{"compound": "AgH4WNO4", "space_group": "I-4", "method": "rev-vdW-DF2", "conventional cell volume [Å³]": 293.7, "number of atoms in the cell": 22}
{"compound": "Li2MgZnN2", "space_group": "R3m", "method": "optB88-vdW", "conventional cell volume (hexagonal axes) [Å³]": 184.9, "number of formula units Z": 3}
{"compound": "Ca2SnTiO6", "space_group": "P4/mmm", "method": "SevenNet-0 (machine-learned potential)", "conventional cell volume [Å³]": 126.2, "number of formula units Z": 1, "volume per atom [Å³]": 12.62}
{"compound": "Ag2TlGaO4", "space_group": "P-3m1", "method": "DFT-r2SCAN", "conventional cell volume [Å³]": 111.5, "number of formula units Z": 1}
{"compound": "WSi2", "space_group": "P6/mmm", "method": "DFT-PBE", "conventional cell volume [Å³]": 42.36, "number of formula units Z": 1, "volume per atom [Å³]": 14.12}
{"compound": "KYbBr3", "space_group": "Pm-3m", "method": "DFT-r2SCAN", "conventional cell volume [Å³]": 175.2, "number of formula units Z": 1}
{"compound": "PbCaZr2O6", "space_group": "R3m", "method": "SevenNet-0 (machine-learned potential)", "conventional cell volume (hexagonal axes, 30 atoms) [Å³]": 450.6}
{"compound": "TlVO2(TeO3)", "space_group": "Pna2_1", "method": "DFT-r2SCAN", "conventional cell volume [Å³]": 497.9, "number of atoms in the cell": 32}
{"compound": "LiZrCu4", "space_group": "F-43m", "method": "MS0", "conventional cell volume [Å³]": 324.5, "number of atoms in the cell": 24}
{"compound": "NbSn2Se6", "space_group": "C2/m", "method": "r²SCAN+D3(BJ)", "conventional cell volume [Å³]": 456.5, "number of formula units Z": 2}
{"compound": "Ru2CuAl3", "space_group": "P4/mmm", "method": "vdW-DF3-opt1", "conventional cell volume [Å³]": 79.07, "number of formula units Z": 1}
{"compound": "B12P6As3Bi2Sb", "space_group": "Pm", "method": "DFT-PBEsol", "conventional cell volume [Å³]": 329.9, "number of atoms in the cell": 24}